compound & space group & theory & electron effective mass [m_e] \\
\hline
AlSnO(BO3) & Pnma & r²SCAN & 1.60 \\
AgHgF3 & R3c & r²SCAN & 0.41 \\